Computed values

With HSE06, we obtain for Pb_As (4-fold site) in tetragonal As₃Ca₂Rh₄Ti [P4̄m2] (1-in-9 replacement) a substitution energy of 1.9 eV.
With SevenNet-l3i5 (machine-learned potential), we obtain for As substituting for Si in Nb5Si3 [P63/mcm] (1 in 12) a substitution energy of 0.1 eV.
With r2SCAN, we obtain for Ru_Ti (site 2 of 2) in gamma-O₅Ti₃ (1-in-12 replacement) a substitution energy of 4.6 eV.
With r2SCAN, we obtain for Te_S in cubic ordered Mg₀.₇₅Cd₀.₂₅S [P4̄3m] (1-in-16 replacement) a substitution energy of 1.4 eV.